At the TM level, TiWSi2 in Pmn21, no. 31 shows a conventional cell volume of 114.2 Å³ and a number of atoms in the cell of 8.
According to DFT (PBEsol), In2CF2 in P-3m1, no. 164 has a volume of the unit cell of 65.59 Å³, a number of formula units Z of 1 and a volume per atom of 13.12 Å³.